Q: What does r2SCAN+rVV10 give for Cu₃SeAt [Cm]?
A: The Bader volume averaged over Cu sites is 13.3 Å3, the Bader volume averaged over Se sites is 25.1 Å3 and the Bader volume averaged over At sites is 39.6 Å3.

Task: estimate the r²SCAN result for Rb₂SrP₂O₇ [C2/c].
Answer: Bader volume averaged over Rb sites 25.5 Å3, Bader volume averaged over Sr sites 17.3 Å3, Bader volume averaged over P sites 2.9 Å3 and Bader volume averaged over O sites 17.3 Å3

Q: What does r²SCAN give for Ba₂CuPO [P2₁/m]?
A: The Bader volume averaged over Ba sites is 26.8 Å3, the Bader volume averaged over Cu sites is 16.0 Å3, the Bader volume averaged over P sites is 32.9 Å3 and the Bader volume averaged over O sites is 15.9 Å3.

Q: What does r²SCAN give for Mg₃Pd₃Ga [R-3m]?
A: The Bader volume averaged over Mg sites is 6.3 Å3, the Bader volume averaged over Pd sites is 27.6 Å3 and the Bader volume averaged over Ga sites is 18.1 Å3.

Task: estimate the r²SCAN result for Sc₄HfAl₅ [P4/mmm].
Answer: Bader volume averaged over Sc sites 12.8 Å3, Bader volume averaged over Hf sites 18.1 Å3 and Bader volume averaged over Al sites 24.5 Å3

Q: What does r²SCAN give for Ca₂NiPdN [P4/mmm]?
A: The Bader volume averaged over Ca sites is 13.1 Å3, the Bader volume averaged over Ni sites is 16.9 Å3, the Bader volume averaged over Pd sites is 30.8 Å3 and the Bader volume averaged over N sites is 13.4 Å3.

Task: estimate the r2SCAN+U+rVV10 result for KTl₂NiBr₆ [P2₁/c].
Answer: Bader volume averaged over K sites 20.8 Å3, Bader volume averaged over Tl sites 28.1 Å3, Bader volume averaged over Ni sites 11.3 Å3 and Bader volume averaged over Br sites 35.0 Å3

Task: estimate the r²SCAN result for NaLi₂(NH)(NH₂) [Pm].
Answer: Bader volume averaged over Na sites 9.4 Å3, Bader volume averaged over Li sites 3.1 Å3, Bader volume averaged over N sites 20.8 Å3 and Bader volume averaged over H sites 4.7 Å3